Calculated properties

When cubic Be3Mn4Si3O12S [#218] is calculated with DFT (PBE), the Mn spin moment is 3.94 μ_B.